DFT results

[HSE] Ba5SnTe6 (C2/m), Dy-on-Sn substitution (remark: 4f levels left out): transition level above valence band (+1/0) = 2.30 eV, transition level below conduction band (+1/0) = 0.00 eV
[r2SCAN with spin–orbit coupling] 2H-MoSe2, holes (remark: The undoped crystal's own electrons and holes change the coefficient by 10 μV/K or more up to 10¹⁸ per cm³ at 900 K, and the second set's often at heavier doping and lower temperature too. Those values hang on the gap, and on giving electrons and holes the same relaxation time. r2SCAN usually makes a gap too narrow. HSE06 gives these bands a gap of 1.37 eV): Seebeck coefficient at 300 K (doping 1e+18 per cm³) = 479 μV/K, Seebeck coefficient at 300 K (doping 1e+19 per cm³) = 284 μV/K, Seebeck coefficient at 300 K (doping 1e+20 per cm³) = 120 μV/K, Seebeck coefficient at 300 K (doping 1e+21 per cm³) = 44 μV/K